{"compound": "SnS1.256O0.744", "space_group": "P-3m1", "system": "substitutionally disordered alloy", "method": "r²SCAN+rVV10", "remark": "The cell didn't keep the structure that is given, since its atoms lie 0.36 Å (rms) from their sites, so its values are those of a distorted form", "average Sn–S bond length [angstrom]": 2.55, "average Sn–O bond length [angstrom]": 2.13}